DFT results

We ran SevenNet-0 (machine-learned potential) on Zn3Mg4O7 (R-3m, #166) and found that its cell volume V (hexagonal axes, 42 atoms) is 414.9 Å³ and its volume per atom is 9.878 Å³.
When Tl2Zr3B4 (P-6m2, #187) is calculated with r2SCAN, the unit cell volume is 134.5 Å³ and the number of formula units Z is 1.
We ran PBE on Mo2TaC3 (P-6m2, #187) and found that its conventional cell volume is 129.4 Å³, its number of atoms in the cell is 12 and its volume per atom is 10.78 Å³.
We ran r²SCAN+rVV10 on InSc4Se6 (Cmcm, #63) and found that its volume of the conventional unit cell is 1015 Å³ and its number of atoms in the cell is 44.
When CuHfSi2 (P4/nmm, #129) is calculated with r2SCAN, the unit cell volume is 120.6 Å³ and the number of formula units Z is 2.
When AlBaSi (P-6m2, #187) is calculated with PBE, the cell volume V is 83.46 Å³ and the number of atoms in the cell is 3.
When rutile stannic oxide (P42/mnm, #136) is calculated with mBEEF, the cell volume is 72.92 Å³, the number of formula units Z is 2 and the volume per atom is 12.15 Å³.
When C14H14O4 (P-1, #2) is calculated with r²SCAN+rVV10, the volume of the unit cell (Z = 2) is 549.8 Å³.